Within DFT (r2SCAN), Mo6MnFeAl4C4 (Cm) (remark: another spin order may be lower) is found to have a magnetic moment of 2.89 μB/formula unit.
Within r2SCAN+rVV10, TaGa2Al (I-4m2) is found to have a magnetic moment of 0.00 μB/formula unit.
CdInGaTe4 (I-4) was studied in DFT (r2SCAN), where its magnetic moment equals 0.00 μB/formula unit.
MgCoSb2 (P3) was studied in r2SCAN+rVV10 (remark: the magnetic order is undecided), where its magnetic moment equals 0.94 μB/formula unit.
Within PW91, Mn2GaAl2Ge (P4mm) (remark: another spin order may be lower) is found to have a magnetic moment of 3.96 μB/formula unit.
LaV2Ir2 (I4/mmm) was studied in DFT (r2SCAN), where its magnetic moment equals 0.00 μB/formula unit.
Within r2SCAN+rVV10, antifluorite sodium monoxide is found to have a magnetic moment of 0.00 μB/formula unit.
Within DFT (r2SCAN), Hf2Al3 (Fdd2) is found to have a magnetic moment of 0.00 μB/formula unit.
HfV3S5Te3 (P3m1) was studied in r2SCAN+D3(BJ) (remark: another spin order may be lower), where its magnetic moment equals 3.66 μB/formula unit.
NaMn2InS4 (I-42m) was studied in hybrid DFT (HSE06), where its magnetic moment equals 0.00 μB/formula unit.
Within DFT (PBE), LaMo4P12 (Im-3) is found to have a magnetic moment of 0.00 μB/formula unit.
Within hybrid DFT (HSE06), Co4NiSi5 (P4/m) (remark: another spin order may be lower) is found to have a magnetic moment of 2.93 μB/formula unit.
KCuThTe3 (Cmcm) was studied in DFT (r2SCAN), where its magnetic moment equals 0.00 μB/formula unit.
KHf4N5 (R-3m) was studied in DFT (r2SCAN), where its magnetic moment equals 0.00 μB/formula unit.
Within PBEsol+SOC, ZrFe2In5 (I4/mmm) (remark: another spin order may be lower) is found to have a magnetic moment of 4.28 μB/formula unit.
Ce6Mg23C (Fm-3m) was studied in DFT (r2SCAN), where its magnetic moment equals 7.28 μB/formula unit.
Within DFT (r2SCAN), rock-salt TiC (Fm-3m) is found to have a magnetic moment of 0.00 μB/formula unit.
Within r2SCAN+rVV10, MgGa2S4 (magnesium gallium sulfide) (I-42m) is found to have a magnetic moment of 0.00 μB/formula unit.
Within DFT (PBE), FeNi2Zn (Pmmm) is found to have a magnetic moment of 3.60 μB/formula unit.
AgAu2F8 (P-1) was studied in r2SCAN+rVV10, where its magnetic moment equals 0.00 μB/formula unit.
Mn3TiTe4 (P-3m1) was studied in DFT (r2SCAN), where its magnetic moment equals 0.00 μB/formula unit.
Within r2SCAN+rVV10, Cs2SeF6 (P-3m1) is found to have a magnetic moment of 0.00 μB/formula unit.
Within r2SCAN+rVV10, NaIn3Bi (Cm) is found to have a magnetic moment of 0.00 μB/formula unit.
KBe2F5 (C2/c) was studied in r2SCAN+rVV10, where its magnetic moment equals 0.00 μB/formula unit.